Calculated properties

AgZn2BO4 in I-42m / r²SCAN / cell volume V: 166.1 Å³ / number of formula units Z: 2
L21 Fe2MnGa in Fm-3m / HSE06 (remark: not the ground state; doubtful) / volume of the unit cell (16 atoms): 226.6 Å³
ScPd3Au in Cmmm / GGA-PBEsol / unit cell volume (Z = 4): 312.6 Å³
PbSi₃CGe₃ in Cm / PET-MAD-S 1.6 (machine-learned potential) / cell volume V (16 atoms): 318.2 Å³ / volume per atom: 19.88 Å³
As3Cl14Br in I4/m / GGA-PBEsol / cell volume (Z = 2): 981.8 Å³
TaNbV2Cr2 in Imm2 / GGA-PBEsol / unit cell volume: 168.7 Å³ / number of formula units Z: 2 / volume per atom: 14.06 Å³
Hf₂Cs₄OF₁₂ in P1 / r2SCAN+rVV10 / cell volume (Z = 1): 354.0 Å³
TiIn₈CaNa₁₀S₂₀ in P2 / HSE06 / unit cell volume (Z = 1): 832.0 Å³
YMg₂ in I4/mmm / LDA / unit-cell volume: 146.0 Å³ / number of formula units Z: 2
Cd₂OTe in Pnma / HSE06 / unit cell volume (16 atoms): 366.0 Å³
CuSr₂Si in R3m / r2SCAN+rVV10 / cell volume V (hexagonal axes): 376.3 Å³ / number of atoms in the cell: 12
YNaTlCsCl₆ in F4̄3m / GGA-PBEsol / unit-cell volume (40 atoms): 1176 Å³ / volume per atom: 29.40 Å³
Tl₂PdIr₂FeTi₂ in P4̄m2 / TM / volume of the unit cell: 125.0 Å³ / number of formula units Z: 1
C₉H₉Br₂CuN₂ in C2/m / r2SCAN+rVV10 / cell volume: 1022 Å³ / number of formula units Z: 4 / volume per atom: 11.11 Å³
Pd₂CeCaAs₂ in Pmma / GGA-PBEsol / cell volume V (12 atoms): 243.7 Å³ / volume per atom: 20.31 Å³
AlIrTaLi in F4̄3m / LDA / conventional cell volume: 222.6 Å³ / number of formula units Z: 4
ZnO2 in Pa-3 / MACE-MPA-0 (machine-learned potential) / unit cell volume (12 atoms): 123.2 Å³
AgCs₆Br₅ in C2/m / r2SCAN+rVV10 / cell volume V (24 atoms): 1147 Å³
Si5GeN8 in Pm / GGA-PBEsol / unit cell volume: 152.3 Å³ / number of formula units Z: 1
spinel Y2MgS4 in Fd-3m / r²SCAN / cell volume: 1383 Å³ / number of formula units Z: 8
Sb₂Te₃ (antimony telluride) in R3̄m / LDA / cell volume (hexagonal axes): 470.1 Å³ / number of atoms in the cell: 15
Zn₆HgCdTe₈ in Cm / Stillinger-Weber (force field) / unit cell volume: 949.1 Å³ / number of formula units Z: 2
SnScO₂ in R3̄m / LDA / cell volume (hexagonal axes, 12 atoms): 172.4 Å³ / volume per atom: 14.36 Å³
SnSi₂ in Cm / r2SCAN+D3(BJ) / volume of the conventional unit cell (24 atoms): 583.3 Å³ / volume per atom: 24.30 Å³
Ni4SnSiO8 in F-43m / MACE-MPA-0 (machine-learned potential) / cell volume V: 595.5 Å³ / number of formula units Z: 4
In₂Te₃ (indium(III) telluride) in Cc / r2SCAN+rVV10 / unit cell volume (20 atoms): 721.8 Å³
Ta₂O₅ (tantalum pentoxide) in Pbam / GGA-PBE / unit-cell volume: 251.2 Å³ / number of atoms in the cell: 14
Ge₅Si₄C₃ in Pm / GGA-PBEsol / unit cell volume: 194.2 Å³ / number of formula units Z: 1
AlB2-type magnesium diboride / r²SCAN / volume of the unit cell: 28.62 Å³ / number of atoms in the cell: 3 / volume per atom: 9.540 Å³
simmonsite (AlLiNa₂F₆) / r²SCAN / volume of the unit cell: 206.8 Å³ / number of atoms in the cell: 20
Al₄Cu₂PtIr in Cmm2 / GGA-PBEsol / cell volume V (Z = 2): 215.7 Å³
Al₄CuRu in C2/m / HSE12s / volume of the unit cell: 166.6 Å³ / number of atoms in the cell: 12